Simulation summary

Q: What does r²SCAN give for CsCdP [P4/nmm]?
A: The unit cell volume (6 atoms) is 180.5 Å³.

Task: estimate the rVV10 result for Sn<sub>2</sub>SSe<sub>2</sub>Te [P3m1].
Answer: cell volume V (6 atoms) 164.3 Å³